Calculated properties

Calculations on EuVSi2O7 (space group C2) with r²SCAN+U yield a PDOS(E_F) of europium 5d orbitals per eV per atom of Eu of 0.012, a PDOS(E_F) of europium 4f orbitals per eV per atom of Eu of 1.80, a PDOS(E_F) of vanadium 3d orbitals per eV per atom of V of 0.64, a PDOS(E_F) of silicon 3p orbitals per eV per atom of Si of 0.006 and a PDOS(E_F) of oxygen 2p orbitals per eV per atom of O of 0.042. With r²SCAN, we obtain for monoclinic In5Mg5Sn2 (space group No. 12) a PDOS(E_F) of indium 5s orbitals per eV per atom of In of 0.12, a PDOS(E_F) of indium 5p orbitals per eV per atom of In of 0.37, a PDOS(E_F) of tin 5s orbitals per eV per atom of Sn of 0.078 and a PDOS(E_F) of tin 5p orbitals per eV per atom of Sn of 0.43. With r²SCAN, we obtain for monoclinic AlNi2 (space group No. 12) a PDOS(E_F) of nickel 3d orbitals per eV per atom of Ni of 0.50 and a PDOS(E_F) of aluminum 3p orbitals per eV per atom of Al of 0.19. With r²SCAN, we obtain for monoclinic Cr5Rh6Sb (space group No. 12) a PDOS(E_F) of chromium 3d orbitals per eV per atom of Cr of 0.77, a PDOS(E_F) of rhodium 4d orbitals per eV per atom of Rh of 0.58, a PDOS(E_F) of antimony 5s orbitals per eV per atom of Sb of 0.027 and a PDOS(E_F) of antimony 5p orbitals per eV per atom of Sb of 0.15. Calculations on TaWMo2 (space group Immm) with r²SCAN yield a PDOS(E_F) of tantalum 5d orbitals per eV per atom of Ta of 0.27, a PDOS(E_F) of tungsten 5d orbitals per eV per atom of W of 0.25 and a PDOS(E_F) of molybdenum 4d orbitals per eV per atom of Mo of 0.34. With r²SCAN, we obtain for tetragonal AsB2Ru5Ta2 (space group No. 127) a PDOS(E_F) of tantalum 5d orbitals per eV per atom of Ta of 0.48, a PDOS(E_F) of ruthenium 4d orbitals per eV per atom of Ru of 0.25, a PDOS(E_F) of boron 2p orbitals per eV per atom of B of 0.061, a PDOS(E_F) of arsenic 4s orbitals per eV per atom of As of 0.13 and a PDOS(E_F) of arsenic 4p orbitals per eV per atom of As of 0.11. Calculations on monoclinic AgCu2Zn6 (space group No. 12) with r²SCAN yield a PDOS(E_F) of copper 3d orbitals per eV per atom of Cu of 0.045, a PDOS(E_F) of silver 4d orbitals per eV per atom of Ag of 0.029 and a PDOS(E_F) of zinc 3d orbitals per eV per atom of Zn of 0.004. Calculations on Sc7Ag2Te2 (space group Imm2) with r²SCAN yield a PDOS(E_F) of scandium 3d orbitals per eV per atom of Sc of 1.01, a PDOS(E_F) of silver 4d orbitals per eV per atom of Ag of 0.062, a PDOS(E_F) of tellurium 5s orbitals per eV per atom of Te of 0.007 and a PDOS(E_F) of tellurium 5p orbitals per eV per atom of Te of 0.036. Calculations on orthorhombic La5O17Ti5 (space group No. 58) with r²SCAN+U yield a PDOS(E_F) of lanthanum 5d orbitals per eV per atom of La of 0.015, a PDOS(E_F) of lanthanum 4f orbitals per eV per atom of La of 0.013, a PDOS(E_F) of titanium 3d orbitals per eV per atom of Ti of 0.28 and a PDOS(E_F) of oxygen 2p orbitals per eV per atom of O of 0.012. With r²SCAN, we obtain for hexagonal Mn3S8V (space group No. 186) a PDOS(E_F) of manganese 3d orbitals per eV per atom of Mn of 0.11, a PDOS(E_F) of vanadium 3d orbitals per eV per atom of V of 1.41 and a PDOS(E_F) of sulfur 3p orbitals per eV per atom of S of 0.26. With r²SCAN, we obtain for orthorhombic NiZr3 (space group No. 62) a PDOS(E_F) of zirconium 4d orbitals per eV per atom of Zr of 0.77 and a PDOS(E_F) of nickel 3d orbitals per eV per atom of Ni of 0.30. With r²SCAN, we obtain for tetragonal In2Rh3V (space group No. 123) a PDOS(E_F) of vanadium 3d orbitals per eV per atom of V of 1.14, a PDOS(E_F) of rhodium 4d orbitals per eV per atom of Rh of 0.43, a PDOS(E_F) of indium 5s orbitals per eV per atom of In of 0.024 and a PDOS(E_F) of indium 5p orbitals per eV per atom of In of 0.16. With r²SCAN, we obtain for orthorhombic Ni2PtS4 (space group No. 74) a PDOS(E_F) of nickel 3d orbitals per eV per atom of Ni of 0.57, a PDOS(E_F) of platinum 5d orbitals per eV per atom of Pt of 0.11 and a PDOS(E_F) of sulfur 3p orbitals per eV per atom of S of 0.24. With r²SCAN, we obtain for tetragonal Ag3Sn (space group No. 139) a PDOS(E_F) of silver 4d orbitals per eV per atom of Ag of 0.057, a PDOS(E_F) of tin 5s orbitals per eV per atom of Sn of 0.090 and a PDOS(E_F) of tin 5p orbitals per eV per atom of Sn of 0.64. Calculations on 6H-barium ruthenate (space group No. 194) with r²SCAN yield a PDOS(E_F) of barium 5d orbitals per eV per atom of Ba of 0.024, a PDOS(E_F) of ruthenium 4d orbitals per eV per atom of Ru of 0.78 and a PDOS(E_F) of oxygen 2p orbitals per eV per atom of O of 0.12. With r²SCAN, we obtain for monoclinic Ni3Rh4V2 (space group No. 12) a PDOS(E_F) of vanadium 3d orbitals per eV per atom of V of 1.08, a PDOS(E_F) of nickel 3d orbitals per eV per atom of Ni of 1.05 and a PDOS(E_F) of rhodium 4d orbitals per eV per atom of Rh of 0.71.